formula; symmetry; case; theory; remark; result
Ce2(CN2)NCl; Cmmm; (201) surface; RPBE; -; RPBE-calculated oxygen adsorption energy ΔE_O* 0.895 eV
Ti4MoC5(001); I4/m; slab: large; RPBE; -; RPBE-calculated oxygen adsorption energy ΔE_O* 0.272 eV
Ca2PdZn2(001); Immm; -; RPBE; relaxed again to a volume 9% larger than its try's; RPBE-calculated oxygen adsorption energy ΔE_O* -1.53 eV
Y2Rh2Zn(112); Immm; slab: large; RPBE; -; "RPBE-calculated oxygen adsorption energy ΔE_O* -1.71 eV; energy of adsorption of OH (GGA-RPBE) -1.82 eV; energy of adsorption of O minus that of OH using the Hammer–Hansen–Nørskov revised PBE (RPBE) functional 0.11 eV"